First-principles data

Task: estimate the DFT-r2SCAN result for silver metagermanate (Ag2GeO3) (space group Cmc21).
Answer: energy of formation -0.9 eV/atom

Q: What does HSE06+BSE give for magnesium cyanamide (MgCN2) (space group R-3m) ((11-20) in-plane biaxial strain of +1%)?
A: The binding energy of the lowest direct exciton is 1.485 eV and the refractive index at 589 nm with excitons is 1.920.

Q: What does r2SCAN+rVV10 give for Tl3CrSn2Te6 (space group C2/m)?
A: The net moment is 0.0 μB/atom.

Task: estimate the DFT-r2SCAN result for Sc8NiCu2 (space group C2/m).
Answer: mean Bader charge (Sc) 1.16 e, mean Bader charge (Ni) -3.36 e and mean Bader charge (Cu) -2.96 e

Q: What does DFT-PBEsol give for Mg6Rh5Au (space group Cmmm)?
A: The logarithmic mean energy of the phonons that couple is 14.3 meV and the product of λ and the phonons' mean square energy is 53 meV².

Task: estimate the DFT-r2SCAN result for La2GeSi2 (space group C2/m).
Answer: absorption of a small sphere in water (400 to 700 nm) 17 μm²/μm³ and absorption of a small sphere in water (700 to 1350 nm) 5.2 μm²/μm³

Task: estimate the DFT-r2SCAN result for ordered Cd0.2Hg0.4Zn0.4Te (space group R3m).
Answer: lowest optical phonon at the zone centre (negative if imaginary) 16.85 cm⁻¹

Q: What does DFT-r2SCAN give for CuPtPS2 (space group Cmc21) (temperature: 300 K)?
A: The frequency below which heat is carried in 100 nm grains (50%) is 76 cm-1 and the frequency below which heat is carried in 100 nm grains (90%) is 140 cm-1.

Task: estimate the HSE06+SOC result for free carriers (electrons) in orthorhombic inverse perovskite Sr3SiO.
Answer: Seebeck coefficient at 900 K (doping 1e+18 per cm³) -334 μV/K, Seebeck coefficient at 900 K (doping 1e+19 per cm³) -347 μV/K and Seebeck coefficient at 900 K (doping 1e+20 per cm³) -174 μV/K

Task: estimate the r2SCAN+rVV10 and r2SCAN result for Rb2PdTe2 (space group Immm).
Answer: electron Frohlich coupling 1.34, electron polaron binding 17 meV, electron polaron mass 0.63 m_e, hole Frohlich coupling 1.75, hole polaron binding 22 meV and mean longitudinal polar phonon 12 meV

Q: What does r2SCAN+rVV10 give for Ba6Rh2P (space group C2/m)?
A: The nearest neighbours (Ba–Rh) is 2.97 Å and the nearest neighbours (Ba–P) is 3.28 Å.

Task: estimate the DFT-r2SCAN result for La2Pt3CuSb4 (space group P-4m2).
Answer: states at the Fermi level 0.28 per eV per atom

Q: What does DFT-PBEsol give for Pb3Hf2ZrO9 (space group P3m1)?
A: The lowest optical phonon at the zone centre (negative if imaginary) is 30.50 cm⁻¹, the mean electronic relative permittivity is 5.945, the long-wavelength refractive index (mean over directions) is 2.438 and the birefringence (extraordinary less ordinary index) is -0.050.

Q: What does DFT-r2SCAN give for the (111) surface plane of pyrite-type ruthenium disulfide (top layer 3 S, then S)?
A: The outer atoms move out from slab middle (S) is -0.23 Å.

Task: estimate the r2SCAN+rVV10 result for Ba5Cd2Sb4O2 (space group C2/m).
Answer: hole mass (along b) 0.13 m_e, hole mass (at 12° from the normal to the ab plane) 0.72 m_e and hole mass (at 12° from a) 3.2 m_e

Task: estimate the DFT-r2SCAN result for 3R-LaCuO2 (temperature: 300 K).
Answer: lattice thermal conductivity (a) 12 W/(m K), lattice thermal conductivity (b) 12 W/(m K) and lattice thermal conductivity (c) 19 W/(m K)